## AuHfNZr (Cmcm, #63)
r2SCAN meta-GGA results
plasma energy: 3.37 eV
root-mean-square Fermi velocity: 5.00 ×10⁵ m/s
λ × ρ0: 23.0 ×10⁻¹⁶ Ω m²
smallest principal plasma frequency: 2.65 eV
maximum Drude plasma frequency: 4.09 eV
product of resistivity and electron mean free path along the most favourable axis: 16.7 ×10⁻¹⁶ Ω m²

## CaSr2 (I4/mmm, #139)
r2SCAN meta-GGA results
plasma energy: 3.36 eV
root-mean-square Fermi velocity: 5.45 ×10⁵ m/s
λ × ρ0: 25.2 ×10⁻¹⁶ Ω m²
smallest principal plasma frequency: 3.35 eV
maximum Drude plasma frequency: 3.36 eV
product of resistivity and electron mean free path along the most favourable axis: 25.0 ×10⁻¹⁶ Ω m²

## CuNi6Pt12 (R-3, #148)
r2SCAN meta-GGA results
plasma energy: 3.15 eV
root-mean-square Fermi velocity: 2.27 ×10⁵ m/s
λ × ρ0: 14.5 ×10⁻¹⁶ Ω m²
smallest principal plasma frequency: 2.95 eV
maximum Drude plasma frequency: 3.53 eV
product of resistivity and electron mean free path along the most favourable axis: 12.9 ×10⁻¹⁶ Ω m²

## AlCa2Zn (P4/mmm, #123)
r2SCAN meta-GGA results
plasma energy: 5.37 eV
root-mean-square Fermi velocity: 7.19 ×10⁵ m/s
λ × ρ0: 13.1 ×10⁻¹⁶ Ω m²
smallest principal plasma frequency: 4.71 eV
maximum Drude plasma frequency: 5.67 eV
product of resistivity and electron mean free path along the most favourable axis: 12.0 ×10⁻¹⁶ Ω m²